Calculated properties

| Crystal | Space group | Theory | θ<sub>D</sub> [K] | expt. |
|---|---|---|---|---|
| spinel CuRh<sub>2</sub>S<sub>4</sub> | Fd-3m | HSE06+D3 | 281 | - |
| LaIn3 | Pm-3m | r2SCANh | 230 | Debye temperature 170 K (AuCu3 type, calorimetric, fit to heat capacity over 7-300 K) |